DFT results

Li2SiSeS2 (Cc) / SevenNet-l3i5 (machine-learned potential) / unit-cell volume 513.5 Å³ / number of formula units Z 4 / volume per atom 21.40 Å³
HfNiGe (Pnma) / PET-OMAD-S (machine-learned potential) / unit-cell volume (Z = 4) 179.2 Å³ / volume per atom 14.94 Å³
AgSbS (Pnma, orthorhombic) / GGA-PBEsol / unit-cell volume 312.9 Å³ / number of atoms in the cell 12 / volume per atom 26.08 Å³
Ni2GeO4 (Fd-3m) / r2SCAN meta-GGA / unit-cell volume (Z = 8) 556.1 Å³
ScZnAlC₂ (P4̄m2, tetragonal) / RPBE / unit-cell volume 69.68 Å³ / number of formula units Z 1
ordered PbS₀.₅Te₀.₅ (R3̄m, rhombohedral) / PET-OMAD-S (machine-learned potential) / unit-cell volume (hexagonal axes, 24 atoms) 705.4 Å³
V₂OF₈ (P1̄, triclinic) / r2SCAN+U+rVV10 / unit-cell volume 270.4 Å³ / number of atoms in the cell 22
AgCd₂AlS₄ (Pmn2₁, orthorhombic) / PET-MAD-S 1.6 (machine-learned potential) / unit-cell volume 372.4 Å³ / number of formula units Z 2